Calculations on La2Sc2O (space group P4/mmm) with r²SCAN+rVV10 yield a volume of the unit cell of 119.1 Å³, a number of formula units Z of 1 and a volume per atom of 23.82 Å³.

Calculations on Zn3Pt6CoNi2 (space group C2/m) with HSE03 (remark: doubtful) yield a unit cell volume (24 atoms) of 336.8 Å³.

With r2SCAN, we obtain for fcc indium a unit cell volume (4 atoms) of 105.3 Å³.

Calculations on hexagonal Mn5Si3 with r²SCAN+D3 yield a volume of the unit cell (Z = 2) of 199.2 Å³ and a volume per atom of 12.45 Å³.

With PBEsol, we obtain for Sr2Sb2O2S3 (space group C2/m) a cell volume V of 383.1 Å³, a number of formula units Z of 2 and a volume per atom of 21.28 Å³.

Calculations on CsKBi2O6 (space group Fm-3m) with PBEsol yield a unit cell volume of 625.4 Å³ and a number of atoms in the cell of 40.

Calculations on BaZr6C3O6 (space group P-31m) with PBEsol yield a unit cell volume of 244.8 Å³, a number of atoms in the cell of 16 and a volume per atom of 15.30 Å³.

With r²SCAN+U, we obtain for Sr4Co3RuO12 (space group P2/m) a cell volume of 235.8 Å³, a number of atoms in the cell of 20 and a volume per atom of 11.79 Å³.